| crystal | space group | system | functional | remark | energy relative to the parallel start [meV per Ni atom] |
|---|---|---|---|---|---|
| LaNiO6Br | P312 | up-up-down magnetic order | revPBE0 | doubtful: the k-mesh, or the interpolation on it, may be too coarse | -7.766 |